When Co<sub>5</sub>Ge (P4/mmm) is calculated with r2SCAN, the cell volume V (Z = 2) is 136.1 Å³. When CNbS<sub>2</sub>Ta (C2/m) is calculated with r2SCAN+D3(BJ), the cell volume V (Z = 4) is 317.0 Å³.